Simulation summary

AlRh2S4 in C2/m, (010) surface by r2SCAN+rVV10 → surface formation energy 0.88 J m⁻²
ScB3O6 in C2, (100) surface by r2SCAN → surface formation energy 0.76 J m⁻²
MoTl2KF6 in Fm-3m, #225, (100) surface by r2SCAN+U → surface formation energy 0.22 J m⁻²
Mo3Al2Sr3O6N6 in Ia-3, #206, (100) surface by r2SCAN (remark: may be polar) → surface formation energy 1.13 J m⁻²
T2-phase Ta5GeB2, (001) surface by r2SCAN → surface formation energy 2.66 J m⁻²
Au2NiLa2 in C2/m, #12, (010) surface, 6.0 Å thin film by PET-OMat-S (machine-learned potential) → surface formation energy 0.92 J m⁻²
VTaO5 in P4/n, #85, (100) surface, top layer O, then O and TaVO by r2SCAN → surface formation energy 0.85 J m⁻²
Al2MgSiN4 in Pmn2_1, #31, (210) surface by r2SCAN → surface formation energy 2.34 J m⁻²
In6Ni3Te in Fmm2, #42, (311) surface, nonmagnetic calculation by r2SCAN → surface formation energy 0.56 J m⁻²
SnBe2SiAs4 in Pc, #7, (100) surface by r2SCAN → surface formation energy 0.77 J m⁻²
GaAl2BP4 in P3m1, (11-20) surface, 5.5 Å film by PBEsol → surface formation energy 0.77 J m⁻²
Ni2Pd in Immm, #71, (100) surface, 6.5 Å thin film by r2SCAN (remark: doubtful: it includes the strain energy of another functional's geometry) → surface formation energy 2.07 J m⁻²